Calculated properties

| Formula | Symmetry | Case | Functional | Binding energy of a single interstitial F atom [eV] | Lattice volume expansion due to a single fluorine interstitial [Å3] | net spin moment change of the simulation cell after inserting one fluorine atom [Bohr magnetons] |
|---|---|---|---|---|---|---|
| Ti2NbGe2 | P4/mbm | interstitial fluorine atom (F(i)) | DFT (r2SCAN) | 2.45 | 9.9 | 0.00 |